{"compound": "tetragonal silver gallium disulfide", "system": "S_{Ga}", "method": "HSE", "(+2/+1) charge transition level above the VBM [eV]": 0.11, "(+2/+1) charge transition level below the CBM [eV]": 2.13, "(+1/0) charge transition level above the VBM [eV]": 0.23, "(+1/0) charge transition level below the CBM [eV]": 2.02, "(0/−1) charge transition level above the VBM [eV]": 1.09, "(0/−1) charge transition level below the CBM [eV]": 1.16}
{"compound": "Bi4Te3Se3", "space_group": "Cm", "method": "r2SCAN with spin–orbit coupling", "remark": "The undoped crystal's own electrons and holes change the coefficient by 10 μV/K or more up to 10¹⁸ per cm³ at 300 K, up to 10¹⁹ at 600 K and up to 10²⁰ at 900 K, and the second set's often at heavier doping and lower temperature too. Those values, of which some even have their sign reversed, hang on the gap, and on giving electrons and holes the same relaxation time. r2SCAN usually makes a gap too narrow. HSE06 gives these bands a gap of 0.21 eV", "intrinsic carrier conc. (T = 300 K) [cm⁻³]": 3.1e+17, "intrinsic carrier conc. (T = 600 K) [cm⁻³]": 6.3e+18, "intrinsic carrier conc. (T = 900 K) [cm⁻³]": 2.3e+19}
{"compound": "Rh3Ga5", "space_group": "P-1", "method": "r²SCAN", "C44 [GPa]": 67.0, "C55 [GPa]": 63.8, "C66 [GPa]": 50.7, "C14 [GPa]": -8.9, "C15 [GPa]": -0.2, "C16 [GPa]": -2.0}
{"compound": "Ba3SrTa2O9(01-12) surface", "space_group": "P-3m1", "system": "terminated by half a layer of O, with Ta beneath, from the bulk band edges", "method": "r²SCAN", "surface ionisation energy [eV]": 5.49}
{"compound": "CrZn3", "space_group": "Cmcm", "method": "r²SCAN", "magnetic moment [μ_B/atom]": 0.00}
{"compound": "CaFe2O4-type CaCo2O4", "system": "Ca_{Co}, 4c site (0.06, 0.25, 0.39)", "method": "HSE", "remark": "further charges may be stable", "(0/−1) charge transition level above the VBM [eV]": 0.78, "(0/−1) charge transition level below the CBM [eV]": 2.78}
{"compound": "Ti2AuAl", "space_group": "P4/mmm", "method": "r²SCAN", "magnetic moment [μ_B/atom]": 0.52}
{"compound": "ZnCoP2O7", "space_group": "P1", "method": "r²SCAN", "E_f [eV/atom]": -2.08}
{"compound": "Cu2ZnSiTe3S", "space_group": "Cm", "system": "calculated at 600 K", "method": "r²SCAN", "100 × F_cubic/F_harmonic at classical thermal displacements": 30, "4ph percentage of the scattering rate of heat-carrying modes": 21, "Wigner coherence term as a percentage of total κ_L": 4}
{"compound": "Rb3Hg2", "space_group": "Immm", "method": "r²SCAN", "E_f [eV/atom]": -0.18}
{"compound": "strontium indium oxide", "space_group": "Pnma", "system": "Sr_{In}, 4c site (0.07, 0.25, 0.39)", "method": "r2SCAN with HSE06 band edges", "(0/−1) charge transition level above the VBM [eV]": 1.12, "(0/−1) charge transition level below the CBM [eV]": 2.34}
{"compound": "AuRhSnSe3", "space_group": "Cmcm", "method": "r²SCAN", "colour parameter L*": 72, "CIE a*": 4, "CIE b*": 0.00, "chroma (C*_ab)": 4}
{"compound": "barium hexafluoroarsenate", "space_group": "P1", "system": "self-localized hole", "method": "r2SCAN+rVV10", "self-trapping energy E_ST [eV]": 1.71, "level position above the VBM [eV]": 4.03, "structural distortion energy ΔE_dist [eV]": 2.32, "barrier height for site-to-site hopping [eV]": 0.75}
{"compound": "UNiRuPt", "space_group": "Pmmm", "method": "r²SCAN", "colour parameter L*": 79, "CIE a*": 3, "CIE b*": -1, "chroma (C*_ab)": 3}
{"compound": "WC-type niobium(III) nitride", "method": "GGA-PBEsol", "remark": "without LO-TO splitting", "highest Γ-point phonon frequency [1/cm]": 547}
{"compound": "Ti5NbPd4", "space_group": "P4/mmm", "method": "r²SCAN", "volume per atom [Å^3/atom]": 16.1}